At the DFT (PBEsol) level, HfZn7 [Fm-3m] shows a volume of the unit cell of 492.2 Å³ and a number of formula units Z of 4.
At the r2SCAN meta-GGA level, KBiP2O7 [P1] shows a volume of the unit cell (Z = 1) of 170.6 Å³.